Simulation summary

## CuZn2AlSe4 (space group I-42m), (102) surface
r2SCAN meta-GGA results
r2SCAN-calculated energy of nondissociative adsorption of H2: -0.06 eV